{"formula": "tetragonal AgSbSe2", "sg": "I4_1/amd, No. 141", "xc": "r²SCAN", "absorption of a small sphere in water (400 to 700 nm) [μm²/μm³]": 14, "absorption of a small sphere in water (700 to 1350 nm) [μm²/μm³]": 3.4}
{"formula": "P42/mnm MnO2(101) on P4bm Ba2TiSi2O8(100)", "xc": "r²SCAN+rVV10", "work of separation [J/m²]": 1.09, "shortest distance across [Å]": 1.90, "interface dipole [eV]": 1.95}
{"formula": "EuCl3·6H2O", "sg": "P2/c", "xc": "r²SCAN+rVV10", "remark": "without LO-TO splitting", "top optical phonon [cm-1]": 3612}
{"formula": "orthorhombic Ba2AuSe", "sg": "Cmcm, No. 63", "xc": "r²SCAN+rVV10", "shear modulus [GPa]": 15.6, "Young's modulus [GPa]": 40.7, "Poisson ratio": 0.31, "density [g/cm³]": 6.56, "hydrostatic bulk modulus [GPa]": 34.3, "universal anisotropy index": 0.76}
{"formula": "orthorhombic Sc3Co2Ge7", "sg": "Cmmm, No. 65", "xc": "r²SCAN", "elastic constant (C11) [GPa]": 155, "elastic constant (C12) [GPa]": 76.6, "elastic constant (C13) [GPa]": 87.7, "elastic constant (C22) [GPa]": 207, "elastic constant (C23) [GPa]": 70.4, "elastic constant (C33) [GPa]": 155}
{"formula": "Cs2Au5In8", "sg": "R-3m", "xc": "r²SCAN", "net moment [μB/atom]": 0.00}
{"formula": "orthorhombic RbK2Tl2Cl5", "sg": "Immm, No. 71", "xc": "r²SCAN+rVV10", "energy of formation [eV/atom]": -1.84}
{"formula": "tetragonal Mn4NiPt3", "sg": "I4/mmm, No. 139", "xc": "r²SCAN", "shear modulus [GPa]": 95, "Young's modulus [GPa]": 242}
{"formula": "rhombohedral K4CoIr3S8", "sg": "R-3m, No. 166", "xc": "r²SCAN", "energy above hull [meV/atom]": 23, "cohesive energy [eV/atom]": 4.17, "density [g/cm³]": 5.55, "formation energy with spin-orbit coupling [eV/atom]": -0.855, "cohesive energy with spin-orbit coupling [eV/atom]": 4.02}
{"formula": "La5RhTe4", "sg": "P-42m", "xc": "r²SCAN+rVV10", "density [g/cm³]": 6.67, "energy above competing phases [meV/atom]": 40, "cohesive energy [eV/atom]": 5.29, "states at Fermi level [per eV per atom]": 0.60}
{"formula": "cubic Ta6PtIn", "sg": "Pm-3, No. 200", "xc": "r²SCAN", "interband ε2 (0.5 eV)": 95, "interband ε2 (0.75 eV)": 34, "interband ε2 (1 eV)": 31, "interband ε2 (1.25 eV)": 42, "interband ε2 (1.5 eV)": 49, "interband ε2 (2 eV)": 32}
{"formula": "trigonal YAu2ZnAl2", "sg": "P-3m1, No. 164", "xc": "r²SCAN", "unscreened plasma energy of free electrons [eV]": 5.97, "least unscreened plasma energy over polarisations [eV]": 4.95, "lowest plasmon [eV]": 14.05, "plasmonic quality −ε1/ε2 at 633 nm": 0.49, "sunlight absorbed by an opaque piece [%]": 36, "daylight through a 10 nm film [%]": 30}
{"formula": "trigonal MgZn5S4Se2", "sg": "P3m1, No. 156", "case": "at 1 GPa", "xc": "PET-OMat-S (machine-learned potential)", "volume [Å³/atom]": 21.5}
{"formula": "Pd3Pb", "sg": "Pm-3m", "xc": "r²SCAN", "absorption of a small sphere in water (400 to 700 nm) [μm²/μm³]": 12, "absorption of a small sphere in water (700 to 1350 nm) [μm²/μm³]": 1.9}
{"formula": "tetragonal CdSiP2", "sg": "I-42d, No. 122", "case": "at 1 GPa", "xc": "r²SCAN", "lattice constant a [Å]": 5.673, "lattice constant c [Å]": 10.43, "density [g/cm³]": 4.008, "mean distance to the nearest neighbour [Å]": 2.323, "shortest distance from Si to its first shell of neighbours [Å]": 2.245, "longest distance from Si to its first shell of neighbours [Å]": 2.245, "experiment": "CdSiP2 (chalcopyrite, I-42d) at ambient pressure: density 4 g/cm³; CdSiP2 (tetragonal, I-42d) at ambient pressure: a = 5.678, c = 10.423 Å"}
{"formula": "Zn2AsAt", "sg": "I-42d", "xc": "r²SCAN+rVV10", "energy above hull [meV/atom]": 0.0, "density [g/cm³]": 6.19, "formation energy with spin-orbit coupling [eV/atom]": -0.256}
{"formula": "glassy (ZnO)0.765(Ga2O3)0.235", "xc": "r²SCAN+rVV10", "remark": "a learned potential made the glass", "mean Born charge (Ga) [e]": 2.85, "mean Born charge (O) [e]": -2.00, "mean Born charge (Zn) [e]": 2.09}
{"formula": "YF3(111) [Pnma]/Nb(110) [Im-3m]", "xc": "r²SCAN+rVV10", "remark": "an idealized interface; this method failed its lab check", "inverse interface capacitance with relaxed ions [m²/F]": -1.1, "added equivalent oxide thickness with relaxed ions [Å]": -0.4}
{"formula": "hexagonal Ag3B", "sg": "P6_322, No. 182", "case": "cell parameters taken from Pd3B", "xc": "HSE", "density of states within about 0.2 eV of the Fermi level [states/eV per atom]": 0.137}
{"formula": "monoclinic C6H12N2O5", "sg": "C2/c, No. 15", "xc": "r²SCAN+rVV10", "mean Bader charge (C) [e]": 1.04, "mean Bader charge (H) [e]": 0.20, "mean Bader charge (O) [e]": -1.20, "mean Bader charge (N) [e]": -1.33}
{"formula": "monoclinic Ga2GeO5", "sg": "C2/m, No. 12", "case": "temperature: 300", "xc": "HSE", "lattice thermal conductivity in its best direction at 300 K by the Boltzmann equation in HSE06 [W/(m K)]": 23.86, "mean lattice thermal conductivity with one isotope of each element at 300 K by the Boltzmann equation in HSE06 [W/(m K)]": 13.97, "share of the heat-carrying phonons' scattering that is by four-phonon collisions at 300 K by the Boltzmann equation in HSE06 [%]": 4.3, "free path beyond which half of the heat is carried at 300 K by the Boltzmann equation in HSE06 [nm]": 54.9, "lattice thermal conductivity along a at 300 K by the Boltzmann equation in HSE06 [W/(m K)]": 6.44, "lattice thermal conductivity along b at 300 K by the Boltzmann equation in HSE06 [W/(m K)]": 23.86}
{"formula": "HfScB4", "sg": "P6/mmm", "xc": "GGA-PBEsol", "bulk modulus [GPa]": 228}
{"formula": "bulk 2H-MoS2", "case": "sulfur-vacancy-assisted migration of sulfur-site nitrogen, 1+ charge state", "xc": "RPA+ on r²SCAN's orbitals", "remark": "In r2SCAN, at the highest saddle, a mostly empty level lies below the host's valence edge, so the defect may not quite hold this charge there; r2SCAN's gap at that k-point is only 0.43 eV in one structure, and the RPA is unsure at small gaps; this method missed its lab check", "migration barrier (within the (0 0 1) plane) [eV]": 3.14}
{"formula": "Heusler TiCo2Al", "case": "uniaxial [110] strain of +2%", "xc": "vdW-DF-cx", "net moment [μB/atom]": 0.24, "experiment": "unstrained TiCo2Al (L2_1 Heusler, Fm-3m): saturation moment per atom 0.185 μB"}
{"formula": "Re2OCl8", "sg": "C2/m", "xc": "r²SCAN+rVV10", "hole mass (along b) [m_e]": 2.6, "hole mass (at 18° from c) [m_e]": 34}
{"formula": "hexagonal Rb2NaP", "sg": "P6_3/mmc, No. 194", "xc": "GGA-PBEsol", "bulk modulus [GPa]": 16}
{"formula": "monoclinic AgCuGeSe3", "sg": "Cc, No. 9", "xc": "r²SCAN", "nearest neighbours (Ge–Se) [Å]": 2.34, "nearest neighbours (Cu–Se) [Å]": 2.39, "nearest neighbours (Ag–Se) [Å]": 2.62}
{"formula": "monoclinic Cu3Zn7", "sg": "C2/m, No. 12", "xc": "r²SCAN", "bulk modulus [GPa]": 120}
{"formula": "sudovikovite (PtSe2)", "case": "Sn_Se, 1 out of 18", "xc": "r²SCAN+D3(BJ)", "lattice constant a [Å]": 3.752, "lattice constant c [Å]": 5.101, "mean distance from the doped site to its 3 nearest neighbours [Å]": 2.680, "change in volume per atom [%]": -1.426}
{"formula": "rhombohedral LaCdPS", "sg": "R-3m, No. 166", "case": "shear strain of +5.4% between the [0001] and [1-100] directions", "xc": "r²SCAN", "mean electron mass [m_e]": 0.22}
{"formula": "trigonal Zn2NiO3", "sg": "P-3m1, No. 164", "xc": "r²SCAN+U", "theoretical band gap [eV]": 1.94}
{"formula": "rhombohedral KGeB3", "sg": "R-3m, No. 166", "case": "temperature: 300", "xc": "Boltzmann equation in the hybrid HSE06", "mean lattice thermal conductivity at 300 K by the Boltzmann equation in HSE06 [W/(m K)]": 26.31, "lattice thermal conductivity in its worst direction at 300 K by the Boltzmann equation in HSE06 [W/(m K)]": 16.12, "ratio of the best direction's lattice thermal conductivity to the worst's at 300 K by the Boltzmann equation in HSE06": 1.95, "mean width of the phonons, as a share of their frequency, at 300 K by the Boltzmann equation in HSE06 [%]": 0.40, "share of the lattice thermal conductivity that is tunnelling between modes at 300 K by the Boltzmann equation in HSE06 [%]": 0.60}